DFT results

Formula, Space group, System, Functional, Remark, Result
Sc3PS2, P-3m1, -, r²SCAN, -, EFG Vzz (P) 0.35 ×10²¹ V/m²; electric field gradient asymmetry η at the phosphorus nucleus 0.00; EFG Vzz (S) -0.34 ×10²¹ V/m²; electric field gradient asymmetry η at the sulfur nucleus 0.00; unsigned quadrupole coupling constant (QCC) of S 0.564 MHz; max. NQR freq. (S) 0.282 MHz
Ti5O9, P-1, "Mn substituting for Ti (site 1 of 6), 1 in 10", r²SCAN, -, density of states within about 0.4 eV of the Fermi energy 0.396 states/eV per atom; spin polarization around the Fermi energy 47.15 %; total magnetic moment per cell 6.995 μ_B; maximum site-projected spin moment 4.030 μ_B
La3Mg2Ni4, C2/m, -, r²SCAN, -, compression modulus 56 GPa
δ′-dititanium nitride, -, -, HSE, -, calculated bandgap energy 0.0 eV
BaIrAs2(010) slab, Cmcm, -, r2SCAN+rVV10, -, work function Φ 4.3 eV
rhombohedral LAO, R-3c, complex of an aluminum vacancy and nitrogen substituting for oxygen, HSE, the host may rearrange around N_O–v_Al(+4); the host may rearrange around v_Al(+1), complex binding energy for N_O^••• + V_Al^• -> (N_O-V_Al)^•••• (energy cost of separating the pair) 7.17 eV
Hf3Co2IrGa3, P-62m, -, r²SCAN, -, magnetization M 0.0 μB per atom
Ag3AuO2, R-3m, -, r²SCAN, -, highest phonon frequency ω_max 591 cm-1; highest LO phonon frequency at Γ 591 cm-1; first moment of the normalized phonon density of states 218 cm-1; Debye temperature θD from the average phonon frequency 418 K; widest phononic band gap 162 cm-1; vibrational zero-point energy 40.5 meV per atom